Q: What does DFT-r2SCAN give for YSi on InAs(001)?
A: The specific interface energy γ_i is -0.50 J m⁻².

Q: What does DFT-r2SCAN give for MoIr on SiGe(110)?
A: The specific interface energy γ_i is 0.51 J m⁻².

Q: What does DFT-r2SCAN give for Si(110) covered by Cr3Ga?
A: The specific interface energy γ_i is 1.05 J m⁻².

Q: What does DFT-r2SCAN give for AlSb(110) covered by Pt2Ga3?
A: The specific interface energy γ_i is 0.38 J m⁻².